ScZr2Au in #71
functional: DFT-r2SCAN
density of states at the Fermi energy including spin-orbit interaction: 0.64 per eV per atom

ScHfZn in #107
functional: DFT-r2SCAN
electric field gradient V_zz at Sc: -1.06 ×10²¹ V/m²
asymmetry parameter of the electric field gradient at Sc: 0.00
magnitude of C_Q(Sc): 5.64 MHz
max. NQR freq. (Sc): 1.21 MHz
electric field gradient V_zz at Hf: 4.60 ×10²¹ V/m²
asymmetry parameter of the electric field gradient at Hf: 0.00

γ-copper(I) bromide
functional: MS2
bulk elastic modulus: 48 GPa
expt.: bulk modulus = 38.7 GPa

Ca2Rh4ZnAs3 in P-4m2
functional: DFT-r2SCAN
ΔE_f: -0.83 eV/atom

Rh3Ni4 in #139
functional: PBEsol+DMFT
largest local d moment surviving at long times in the paramagnet: 0.275 μB
largest instantaneous d-shell moment m_inst: 1.298 μB
effective mass enhancement: 1.706

CaAu3Ge in #107
functional: DFT-r2SCAN
reflectance trough wavelength: 690 nm
R_min at the reflectivity dip: 58 %

Sc2AlB6 in #55
functional: DFT-r2SCAN
remark: metallic, and in good metals electrons carry most of the heat
Pugh's ratio B/G: 1.09
longitudinal wave velocity: 11.2 km/s
transverse elastic wave velocity v_t: 7.17 km/s
mean sound speed: 7.88 km/s
θ_D: 1107 K
amorphous limit of the lattice thermal conductivity: 3.2 W m⁻¹ K⁻¹

a-Ti0.49Ge0.34Al0.17O1.92
functional: r²SCAN+rVV10
remark: a learned potential made the glass; this method failed its lab check; its conductivities tend to be low
thermal conductivity (Allen-Feldman, 600 K): 1.15 W m⁻¹ K⁻¹

Y2Ni2Ga3 in #12, +4.5% [010]/[001] shear strain
functional: MS-PBEl
DOS near E_F (about ±0.2 eV): 0.687 states/eV per atom

(11-20)-oriented Cr4GeC2As surface in #187, film 5.9 angstroms in thickness
functional: DFT-HSE06
remark: doubtful
WF: 4.54 eV

Li4CoGeO6 in #5
functional: r²SCAN+U
local magnetic moment on Co: 0.96 μB

LaBiOSe2 in #129
functional: r²SCAN+rVV10
CBM effective mass: 0.19 m_e

Ba2AgTl3 in #8
functional: DFT-r2SCAN
electric field gradient V_zz at Ag: 6.51 ×10²¹ V/m²
asymmetry parameter of the electric field gradient at Ag: 0.06

CdZnTe2 in #8, missing Zn atom (VZn), on the 2a site, fractional coordinates 0.49, 0, 0.49
functional: r²SCAN+rVV10 with HSE06 band edges
number of unpaired electrons in the +2 charge state: 0.00
number of unpaired electrons in the 0 charge state: 0.00
number of unpaired electrons in the -1 charge state: 1
number of unpaired electrons in the -2 charge state: 0.00

beryllium acetylide in #136
functional: GW (G0W0 from r²SCAN)
calculated VBM–CBM gap: 3.13 eV

monoclinic dysprosium oxide, S atom occupying an O lattice site (SO), on the 2a site, fractional coordinates 0, 0, 0
functional: r²SCAN with HSE06 band edges
remark: further charges may be stable
number of unpaired electrons in the +3 charge state: 1
number of unpaired electrons in the +2 charge state: 0.00
number of unpaired electrons in the +1 charge state: 1
number of unpaired electrons in the 0 charge state: 0.00
number of unpaired electrons in the -2 charge state: 0.00

orthorhombic IrGe (001) deposited on ferroelectric orthorhombic ZrO2 (100)
functional: r²SCAN+rVV10
shortest distance across the interface: 1.88 Å
interfacial dipole energy: 0.206 eV

ScBiO4 in Cmmm, -0.5% biaxial strain in the (010) plane
functional: DFT-HSE06
calculated smallest valence-to-conduction band gap at the same k-point: 1.983 eV
50th-percentile optical transition energy: 8.791 eV
strain energy: 1.165 meV per atom
mean in-plane normal stress in the tension-positive convention: -2.499 GPa

Pnma CaSnO3(010) on Pm-3m SrTiO3(100)
functional: r²SCAN+rVV10
work of separation (WoS): 2.99 J/m^2
shortest distance across the interface: 1.93 Å
interfacial dipole energy: -1.87 eV

Cs3NaPb4 in #63
functional: DFT-r2SCAN
vibrational free energy at 50 K: 8 meV per atom
vibrational free energy at 100 K: -6 meV per atom
vibrational free energy at 200 K: -50 meV per atom
vibrational free energy at 298 K: -106 meV per atom
vibrational free energy at 600 K: -323 meV per atom
vibrational free energy at 1000 K: -670 meV per atom

C19H30I2N5Rh in #1
functional: r²SCAN+rVV10
ΔE_f: -0.11 eV/atom

Fe2RhO6 in #136
functional: r²SCAN+U
average QTAIM atomic volume of Fe: 7.1 Å³
average QTAIM atomic volume of Rh: 10.1 Å³
average QTAIM atomic volume of O: 11.2 Å³

C6H2PO2F5 in P21, F vacancy, site 2a at 0.21 0.46 0.24, in the growth that favours it most
functional: r²SCAN+rVV10 with HSE06 band edges
charge-state +1 formation energy (E_F at the VB maximum): 2.15 eV
charge-state 0 formation energy (E_F at the VB maximum): 1.52 eV
charge-state -1 formation energy (E_F at the VB maximum): 4.60 eV

NiTe in R3m
functional: DFT-HSE06
calculated VBM–CBM gap: 0.00 eV

monoclinic zirconia, Ag atom occupying a Zr lattice site (AgZr)
functional: DD-RSH-CAM
trap level E_t − E_v (-2/-3): 3.24 eV
trap depth E_c − E_t (-2/-3): 3.04 eV

HfTaSi in #69
functional: DFT-PBEsol
ΔE_f: -0.70 eV/atom

YBiTeO6 in #163
functional: r²SCAN shifted to the HSE06 gap + SOC
refractive index extrapolated to infinite wavelength: 2.13
high-frequency dielectric constant: 4.56
refractive index at a wavelength of 589 nm: 2.22
long-wavelength birefringence: 0.069
birefringence at a wavelength of 589 nm: 0.066
Abbe coefficient: 16

BaMgHgF6 in #74
functional: r²SCAN + SOC
electronic band gap at the r2SCAN+SOC level: 3.09 eV

NaSn(C2O4)F·H2O in #2
functional: r²SCAN+rVV10
specific isochoric heat capacity c_v at T = 298 K: 0.704 kJ/(kg K)

β-Mo2N (001) deposited on tetragonal Ba2HfS4 (001)
functional: r²SCAN+rVV10
shortest distance across the interface: 2.57 Å
interfacial dipole energy: 1.03 eV

CaCo2BP in I4mm, Fe substituting for Co, 1 in 10
functional: optB88-vdW
remark: doubtful: it includes the strain energy of another functional's geometry
substitutional energy: 0.12 eV

Ba7Nb(BO3)6 in #148
functional: DFT-r2SCAN
root mean square atomic displacement (Ba, ∥ c, 298 K): 0.098 Å
rms thermal displacement of Ba atoms normal to the c axis at 298 K: 0.102 Å
root mean square atomic displacement (Nb, ∥ c, 298 K): 0.068 Å
rms thermal displacement of Nb atoms normal to the c axis at 298 K: 0.076 Å
root mean square atomic displacement (B, ∥ c, 298 K): 0.085 Å
rms thermal displacement of B atoms normal to the c axis at 298 K: 0.092 Å